DFT results

* ordered In1.5Ga0.5STe2 (P1): TASK electron band mass 0.29 m₀